First-principles data

At the r2SCAN+rVV10 level, Cl6Fr2Pa in P-3m1, #164 shows an atomic volume of 33.2 Å³/atom.
According to HISS, Cd6HfO8 in Fm-3m, #225 (on the lattice of Ca6HfO8) has a lowest zone-center optical phonon frequency (negative if imaginary) of 43.34 cm-1.
According to r2SCAN, tetragonal strontium titanate(100) in I4/mcm, #140 (top layer O, then SrTiO) has a surface energy per unit area of 1.23 J m-2.
According to HSE06, CdPb2Te3(001) in Immm, #71 (19.9 Å film) has a surface electron affinity χ of 4.09 eV.
According to HSE06 + SOC, LaIrGe3 in I4mm has a thermopower of the undoped material at 300 K assuming DOS-proportional scattering of 1 μV/K, a thermopower of the undoped material at 600 K assuming DOS-proportional scattering of 3 μV/K and a thermopower of the undoped material at 900 K assuming DOS-proportional scattering of 4 μV/K.
According to PBEsol, BaF6W in Fm-3m, #225 (-2% uniaxial strain along [001]) has a lowest zone-center optical phonon frequency (negative if imaginary) of -33.55 cm-1.
At the HSE06 level, CdTe7Zn6 in R3m, #160 shows a theoretical bandgap energy of 2.02 eV.
At the r2SCAN+rVV10 level, A15 AuZr3(310) shows a surface energy per unit area of 2.18 J m-2.